[r²SCAN] Pt2RhCoAl4 (space group Cmmm): unit cell volume = 214.1 Å³, number of formula units Z = 2
[r²SCAN] HfZrO4 (space group P21): unit cell volume (12 atoms) = 135.1 Å³, volume per atom = 11.26 Å³